Calculated properties

* Ni3BiN (P63/mmc, #194): r²SCAN+rVV10 conventional cell volume 129.1 Å³, number of atoms in the cell 10
* Cs2SeSO5 (P1, #1): SevenNet-l3i5 (machine-learned potential) conventional cell volume 226.7 Å³, number of atoms in the cell 9